With PBEsol, we obtain for Cs₂Rb₄O (I4₁/acd, tetragonal) (wavelength: 633, thickness: 10) an a* of 1, a CIE 1976 colour parameter b* of 57, a metric chroma (C*) of 57, a flat-surface solar absorptance of 41 %, a light transmittance τv of a layer of thickness 10 nm under daylight illumination of 93 % and an energy width of the hyperbolic regime of 0.00 eV.